Simulation summary

## ZnTe6O13 (R-3)
r²SCAN results
field gradient Vzz (Zn): 0.78 ×10²¹ V/m²
field gradient's asymmetry (Zn): 0.00
quadrupole coupling size (Zn): 2.31 MHz
highest NQR line (Zn): 0.693 MHz

## Ca3In4Sn (I4/mcm, tetragonal)
r²SCAN+rVV10 results
formation energy: -0.46 eV/atom

## CaPt2Sn3 (Pn-3m, cubic)
PBEsol results
volume: 22.6 Å³/atom

## MoGaAl (I41md)
HSE06 results
calculated band gap: 0.00 eV

## C10H7F3O3 (P-1, triclinic)
r²SCAN+rVV10 results
distance to the next valence band: 0.05 eV

## amorphous Sb21Te14Se65 (at.%)
r²SCAN+rVV10 results
density: 5.083 g/cm³
Young's modulus: 17.495 GPa
mean bond length: 2.596 Å
formation energy: -0.044 eV/atom

## trigonal SiTe2(0001)/cubic AlAs(110)
r²SCAN+rVV10 results
shortest distance across: 2.61 Å
interface dipole: 0.19 eV

## NiSn (Pbam, orthorhombic)
r²SCAN results
resistivity times mean free path along worst axis: 41.6 ×10⁻¹⁶ Ω m²